DFT results

| Crystal | Symmetry | Case | Functional | Result |
|---|---|---|---|---|
| Ni4Pd5Cu | P4/mmm | double counting: fixed, bands: pbesol, kelvin: 600 | PBEsol+DMFT at 600 K with a fixed double counting, paramagnetic | paramagnetic DMFT band gap 0.0 eV; DMFT quasiparticle mass enhancement m*/mb 2.03; coefficient of the T-linear electronic heat capacity per formula unit in DMFT 127.8 mJ/(mol K²); largest long-lived local moment along one axis in paramagnetic DMFT 0.51 μ_B; largest unscreened (instantaneous) local moment along one axis within DMFT 1.07 μ_B |
| CuAuSn | I4/mmm | - | r²SCAN | shear modulus μ 34 GPa; tensile modulus 92 GPa |
| HoPaS4 | P2/m, No. 10 | - | r2SCAN+rVV10 | in-plane electron mass 3.8 mₑ; density of states effective mass for electrons 8.4 mₑ; effective density of states at the conduction band edge at 300 K 6.1e+20 per cm³; energy distance from the lowest conduction band to the next 0.01 eV; mh* 1.0 mₑ; in-plane hole effective mass 0.87 mₑ |
| La2Pt3InGa4 | P-4m2 | - | r²SCAN | elastic modulus c11 164 GPa; elastic modulus c12 70.5 GPa; elastic modulus c13 98.3 GPa; elastic modulus c33 164 GPa; elastic modulus c44 42.4 GPa; elastic modulus c66 15.9 GPa |